Calculated properties

crystal & symmetry & method & result \\
\hline
tetragonal EuHI & P4/nmm, tetragonal & r2SCAN+rVV10 & on-site magnetic moment m_Eu 6.71 Bohr magnetons; on-site magnetic moment m_I -0.03 Bohr magnetons \\
monoclinic Rh$_{5}$Pd$_{2}$Pt$_{5}$ & C2/m, monoclinic & r²SCAN & on-site magnetic moment m_Pd 0.43 Bohr magnetons \\
monoclinic Cs$_{2}$PuBr$_{4}$F$_{2}$ & C2/m, monoclinic & r2SCAN+rVV10 & on-site magnetic moment m_Pu 3.48 Bohr magnetons \\
monoclinic LiSrMnCl$_{6}$ & C2, monoclinic & r2SCAN+U+rVV10 & on-site magnetic moment m_Mn 3.80 Bohr magnetons \\
trigonal K$_{3}$USi$_{2}$O$_{8}$ & P$\bar{3}$m1, trigonal & r2SCAN+U & on-site magnetic moment m_U 0.89 Bohr magnetons \\
tetragonal Sc$_{4}$FeGa$_{3}$ & P4/mmm, tetragonal & r²SCAN & on-site magnetic moment m_Fe 2.28 Bohr magnetons \\
tetragonal LaMnPN & P4/nmm, tetragonal & r²SCAN & on-site magnetic moment m_Mn 1.91 Bohr magnetons; on-site magnetic moment m_P -0.04 Bohr magnetons \\
monoclinic Zn$_{2}$Fe(PO$_{4}$)$_{2}$·4H$_{2}$O & P2$_{1}$/c, monoclinic & r2SCAN+U & on-site magnetic moment m_Fe 3.53 Bohr magnetons \\
tetragonal FeCo$_{2}$ & I4/mmm, tetragonal & r²SCAN & on-site magnetic moment m_Fe 2.99 Bohr magnetons; on-site magnetic moment m_Co 1.97 Bohr magnetons \\
monoclinic FeNi$_{5}$ & C2/m, monoclinic & r²SCAN & on-site magnetic moment m_Fe 3.11 Bohr magnetons \\
monoclinic Pu$_{2}$TeF$_{3}$ & C2/m, monoclinic & r²SCAN & on-site magnetic moment m_Te -0.06 Bohr magnetons \\
orthorhombic EuZnSn & Pnma, orthorhombic & r²SCAN & on-site magnetic moment m_Eu 6.86 Bohr magnetons; on-site magnetic moment m_Sn -0.04 Bohr magnetons \\
Na4La3CeS8 & R-3m & r2SCAN+rVV10 & on-site magnetic moment m_Ce 0.99 Bohr magnetons \\
trigonal NaGd(SO$_{4}$)$_{2}$·H$_{2}$O & P3$_{2}$21, trigonal & r²SCAN & on-site magnetic moment m_Gd 6.90 Bohr magnetons \\
orthorhombic Y$_{11}$Co$_{4}$Zn$_{9}$ & Cmmm, orthorhombic & r²SCAN & on-site magnetic moment m_Co 1.38 Bohr magnetons \\
C4H4N2O10V4Zn & Cmcm & r2SCAN+rVV10 & on-site magnetic moment m_V 0.41 Bohr magnetons \\
cubic Cs$_{2}$LiFe(CN)$_{6}$ & Fm$\bar{3}$m, cubic & r²SCAN & on-site magnetic moment m_Fe 0.87 Bohr magnetons \\
RbBaFe2Cl8 & C2/m & r2SCAN+U+rVV10 & on-site magnetic moment m_Fe 3.72 Bohr magnetons \\
tetragonal CoNi$_{4}$Ga$_{5}$ & P4/mmm, tetragonal & r²SCAN & on-site magnetic moment m_Co 0.86 Bohr magnetons \\
tetragonal Cu$_{3}$MnS$_{4}$ & I$\bar{4}$2m, tetragonal & r²SCAN & on-site magnetic moment m_Mn 3.37 Bohr magnetons; on-site magnetic moment m_S -0.17 Bohr magnetons \\
orthorhombic Mn$_{3}$FeRh$_{2}$As$_{3}$ & Amm2, orthorhombic & r²SCAN & on-site magnetic moment m_Fe -2.54 Bohr magnetons \\
trigonal MgPtNpO$_{6}$ & P$\bar{3}$1c, trigonal & r²SCAN & on-site magnetic moment m_Np 1.05 Bohr magnetons; on-site magnetic moment m_O -0.05 Bohr magnetons \\
rhombohedral Am$_{2}$BrF$_{4}$ & R$\bar{3}$m, rhombohedral & r²SCAN & on-site magnetic moment m_Am 5.89 Bohr magnetons \\
orthorhombic Mg$_{3}$CrH$_{7}$ & Cmcm, orthorhombic & r²SCAN & on-site magnetic moment m_Cr 0.70 Bohr magnetons \\
monoclinic Na$_{3}$Ce$_{2}$NpSe$_{6}$ & C2/m, monoclinic & r2SCAN+rVV10 & on-site magnetic moment m_Ce 1.03 Bohr magnetons; on-site magnetic moment m_Np 3.70 Bohr magnetons \\
trigonal Eu$_{2}$O$_{2}$S & P$\bar{3}$m1, trigonal & r²SCAN & on-site magnetic moment m_Eu 6.02 Bohr magnetons; on-site magnetic moment m_O -0.13 Bohr magnetons; on-site magnetic moment m_S -0.18 Bohr magnetons \\
trigonal CsKNpCl6 & #163 & r2SCAN+rVV10 & on-site magnetic moment m_Np 2.86 Bohr magnetons \\
GdNiIn & P-62m & r²SCAN & on-site magnetic moment m_Gd 7.15 Bohr magnetons \\
cubic Cs$_{2}$TaI$_{6}$ & Fm$\bar{3}$m, cubic & r2SCAN+rVV10 & on-site magnetic moment m_Ta 0.69 Bohr magnetons \\
monoclinic Na$_{2}$MnV$_{2}$S$_{6}$ & C2/m, monoclinic & r²SCAN & on-site magnetic moment m_Mn 3.39 Bohr magnetons; on-site magnetic moment m_V 1.66 Bohr magnetons \\
CsTl2MnBr8 & P2/m & r2SCAN+U+rVV10 & on-site magnetic moment m_Mn 3.72 Bohr magnetons \\
tetragonal Ni$_{2}$RhPd & I4/mmm, tetragonal & r²SCAN & on-site magnetic moment m_Ni 0.99 Bohr magnetons; on-site magnetic moment m_Rh 0.94 Bohr magnetons; on-site magnetic moment m_Pd 0.35 Bohr magnetons \\